Formula  Space group  Theory  Result
La2Ag2Si3O10  I4/mmm, No. 139  r2SCAN  volume of the unit cell 376.0 Å³; number of formula units Z 2; volume per atom 11.06 Å³
Ru3MoTi2  P4/mmm, No. 123  PET-OMAD-S (machine-learned potential)  unit cell volume (Z = 1) 85.01 Å³; volume per atom 14.17 Å³
PtPdCo2Ge2  P21/m, No. 11  r2SCAN  cell volume (12 atoms) 160.6 Å³
In2BaO2S2  P-6m2, No. 187  r2SCAN  cell volume V 178.2 Å³; number of atoms in the cell 7